rVV10 run on 4H-silver iodide (space group P6₃mc), freestanding sheet, 3 layers finished: cleavage energy = 0.31 J/m²
r2SCAN+rVV10 run on tetragonal Be₄Te₃Se (space group I-42m) finished: shear modulus = 46 GPa, Young's modulus = 112 GPa
r2SCAN+rVV10 shifted to the HSE06 gap run on triclinic C₁₄H₂₂N₈O₁₂ (space group P-1) finished: onset of direct absorption at 1 per μm = 4.47 eV, calculated onset above band gap = 0.10 eV, onset of direct absorption at 10 per μm = 5.55 eV, direct absorption at 589 nm = 0.00 per μm, efficiency of an ideal solar cell 0.5 μm thick by direct absorption = 0.0 %
r2SCAN+rVV10 run on triclinic NaLi₂ICl₆ (space group P1) finished: electron mass (at 4° from [1−11]) = 1.3 m_e, electron mass (at 12° from [110]) = 2.5 m_e, electron mass (at 26° from the normal to the ab plane) = 17 m_e
DFT (r2SCAN) run on monoclinic La₂Ni₂In₃ (space group C2/m) finished: bulk modulus = 74 GPa
DFT (r2SCAN) run on tetragonal CaMg₈Ir₄ (space group I4/mmm) finished: absorption of a small sphere in water (400 to 700 nm) = 24 μm²/μm³, absorption of a small sphere in water (700 to 1350 nm) = 8.0 μm²/μm³
hybrid DFT (HSE06) run on Ga in place of Si at the interface of TiSi(111) on Si(001), 1.12×10¹⁴ per cm² (remark: an idealized interface; the same calculation in r2SCAN failed its lab check) finished: energy relative to the main interface site (in place of Si, in the interior of Si) = 1.13 eV, energy relative to the main interface site (in place of Si, in the third atomic layer of Si) = 0.42 eV, energy relative to the main interface site (in place of Si, in the first atomic layer of Si) = 0.00 eV, energy relative to the main interface site (in place of Si, in the interior of TiSi) = 0.77 eV
DFT (r2SCAN) run on K2NbSi6O15 (space group P-1) finished: net magnetic moment = 0.04 μB per atom
DFT (r2SCAN) run on cubic AlCr₂Se₄ (space group Fd-3m) finished: absorption of a small sphere in water (400 to 700 nm) = 8.8 μm²/μm³, absorption of a small sphere in water (700 to 1350 nm) = 11 μm²/μm³
SevenNet-0 (machine-learned potential) run on rhombohedral NaLi₅Se₆ (space group R32) finished: formation energy = -0.88 eV per atom
r2SCAN+U+rVV10 run on CsMnRhCl6 (space group P312) finished: mean Bader basin volume (Cs) = 38.5 Å³, mean Bader basin volume (Mn) = 11.3 Å³, mean Bader basin volume (Rh) = 13.2 Å³, mean Bader basin volume (Cl) = 29.4 Å³
r2SCAN+D3(BJ)+SOC run on tetragonal BaCaAu₂ (space group P4/mmm), Hf_Ba, 1 in 8 finished: density of states within about 0.4 eV of the Fermi level = 0.597 states/eV per atom
DFT (r2SCAN) run on orthorhombic ZrTi₂O₆ (space group Cmc2₁) finished: volume = 12.5 Å³ per atom
DFT (r2SCAN) run on orthorhombic LaCu₅Si₃ (space group Cmcm), (113) surface (remark: on (113), next to Cu and La) finished: barrier to splitting adsorbed NH3 in r2SCAN = 1.30 eV, barrier to splitting gaseous NH3 in r2SCAN = 0.27 eV, transition-state energy for splitting NH3 in r2SCAN = 0.268 eV
DFT (r2SCAN) run on rhombohedral BaMgCu₂ (space group R-3m), on the lattice of BaMgAu2 finished: lowest optical phonon at the zone centre (negative if imaginary) = 55.28 cm⁻¹
DFT (r2SCAN) run on Y2Rh4Sn3 (space group Cmce) finished: nearest neighbours (Rh–Sn) = 2.62 Å, nearest neighbours (Y–Rh) = 2.89 Å